DFT results

## Ta3In on amorphous HfO2
r2SCAN meta-GGA results
remark: a learned potential made the glass; this method failed a lab check: effective work function on HfO₂
effective work function: 3.88 eV

## a-Al2O3 with an Ag3Ru metal gate
r2SCAN meta-GGA results
remark: a learned potential made the glass; this method failed a lab check: effective work function on HfO₂
effective work function: 4.20 eV

## crystalline IrW on amorphous HfO2 with 7 O/nm² between them
r2SCAN meta-GGA results
remark: a learned potential made the glass; this method failed its lab check
effective work function: 5.372 eV

## Hf3V on amorphous ZrO2
r2SCAN meta-GGA results
remark: a learned potential made the glass; this method failed a lab check: effective work function on HfO₂
effective work function: 3.736 eV

## a-HfO2 with a crystalline HfMoC2 metal gate, with 2 interfacial O atoms per nm²
r2SCAN meta-GGA results
remark: a learned potential made the glass; this method failed its lab check
effective work function: 3.776 eV

## CoSi3 on amorphous ZrO2
r2SCAN meta-GGA results
remark: a learned potential made the glass; this method failed a lab check: effective work function on HfO₂
effective work function: 3.931 eV

## crystalline NbTaC2 on amorphous ZrO2 with 2 O/nm² between them
r2SCAN meta-GGA results
remark: a learned potential made the glass; this method failed its lab check
effective work function: 4.569 eV

## crystalline Mo3Pd on amorphous HfSiO4 with 2 O/nm² between them
r2SCAN meta-GGA results
remark: a learned potential made the glass; this method failed its lab check
effective work function: 4.473 eV

## largely disordered La3Mo on amorphous Al2O3
r2SCAN meta-GGA results
remark: a learned potential made the glass; this method failed its lab check
effective work function: 3.320 eV

## a-HfSiO4 with a crystalline titanium nitride metal gate, with 4.5 interfacial O atoms per nm²
r2SCAN meta-GGA results
remark: a learned potential made the glass; this method failed its lab check
effective work function: 5.279 eV

## a-HfSiO4 with a crystalline Ti3AlN4 metal gate, with 4.5 interfacial O atoms per nm²
r2SCAN meta-GGA results
remark: a learned potential made the glass; this method failed its lab check
effective work function: 5.039 eV

## Hf3Ca on amorphous Al2O3
r2SCAN meta-GGA results
remark: a learned potential made the glass; this method failed a lab check: effective work function on HfO₂
effective work function: 3.306 eV

## a-ZrO2 with a crystalline HfVN2 metal gate, with 2 interfacial O atoms per nm²
r2SCAN meta-GGA results
remark: a learned potential made the glass; this method failed its lab check
effective work function: 3.930 eV

## a-ZrO2 with a crystalline Ta3W metal gate, with 2 interfacial O atoms per nm²
r2SCAN meta-GGA results
remark: a learned potential made the glass; this method failed its lab check
effective work function: 3.699 eV

## a-HfSiO4 with a largely disordered yttrium metal gate, with 7 interfacial O atoms per nm²
r2SCAN meta-GGA results
remark: a learned potential made the glass; this method failed its lab check
effective work function: 3.635 eV

## crystalline Nb3TiN4 on amorphous Al2O3
r2SCAN meta-GGA results
remark: a learned potential made the glass; this method failed its lab check
effective work function: 3.518 eV

## a-HfSiO4 with an antimony metal gate
r2SCAN meta-GGA results
remark: a learned potential made the glass; this method failed a lab check: effective work function on HfO₂
effective work function: 4.60 eV

## crystalline Pt3Ti on amorphous HfSiO4 with 4.5 O/nm² between them
r2SCAN meta-GGA results
remark: a learned potential made the glass; this method failed its lab check
effective work function: 5.640 eV

## a-HfO2 with a crystalline Hf3ZrN4 metal gate, with 7 interfacial O atoms per nm²
r2SCAN meta-GGA results
remark: a learned potential made the glass; this method failed its lab check
effective work function: 4.205 eV

## a-HfSiO4 with a NbSn metal gate
r2SCAN meta-GGA results
remark: a learned potential made the glass; this method failed a lab check: effective work function on HfO₂
effective work function: 4.735 eV

## a-HfO2 with a Cd3Rh metal gate
r2SCAN meta-GGA results
remark: a learned potential made the glass; this method failed a lab check: effective work function on HfO₂
effective work function: 3.817 eV